SevenNet-0 (machine-learned potential) run on SrCaMgGa (F-43m) finished: lowest optical phonon frequency at Γ (imaginary shown as negative) = 35.10 cm^-1
r²SCAN+rVV10 run on HgZrI4 (C2/c) finished: ⟨q_Bader⟩(Hg) = 0.01 e, ⟨q_Bader⟩(Zr) = 1.98 e, ⟨q_Bader⟩(I) = -0.50 e
r²SCAN run on Y4AsSe3 (Cmmm) finished: Fermi-level density of states = 0.42 per eV per atom
r²SCAN run on YAuOSe (P4/nmm) finished: E above hull = 162 meV/atom, atomization energy per atom = 5.24 eV atom⁻¹, mass per unit volume = 8.63 g/cm³, formation enthalpy with spin-orbit coupling = -2.000 eV atom⁻¹
r²SCAN run on ordered Mg0.75Zn0.25O (P-43m) finished: electric field gradient V_zz at Mg = -0.061 ×10²¹ V/m², η_Q(Mg) = 0.00, Mg NQCC (absolute value) = 0.292 MHz, max. NQR freq. (Mg) = 0.088 MHz, electric field gradient V_zz at Zn = 0.00 ×10²¹ V/m², electric field gradient V_zz at O = 3.69 ×10²¹ V/m²
r²SCAN run on Sr2Pd3Ga9 (C2/c) finished: volume per atom = 18.1 Å3/atom
r²SCAN+rVV10 run on NaZnSbS3 (P2_1/m) finished: electric field gradient V_zz at Na = 0.95 ×10²¹ V/m², η_Q(Na) = 0.24, Na NQCC (absolute value) = 2.39 MHz, max. NQR freq. (Na) = 1.21 MHz, electric field gradient V_zz at Zn = -2.36 ×10²¹ V/m², η_Q(Zn) = 0.17
GGA-PBEsol run on K2CaCdP2 (P-4m2) (remark: without LO-TO splitting) finished: highest phonon wavenumber at q = 0 (without LO–TO splitting) = 293 cm^-1
r²SCAN+rVV10 shifted to the HSE06 gap run on Tl2AgCuI4 (I-42m) finished: calculated absorption onset relative to the band gap = 0.35 eV, photon energy hν at the 10 per micron onset of direct absorption = 3.24 eV, direct absorption coefficient at 589 nm = 0.82 per μm, limiting efficiency of a 0.5-micrometre-thick solar cell based on the direct absorption spectrum = 17.4 %
r²SCAN+rVV10 run on manganese ditelluride (P6_3mc) finished: magnetization M = 1.05 μ_B/atom
mBEEF run on La4SiSbSe2 (Imma) finished: N(E) within ~0.4 eV of E_F = 0.381 states/eV per atom
r²SCAN run on Ag2AuGe2Si3P6(100) surface (Cm) finished: surface energy γ = 0.70 J/m²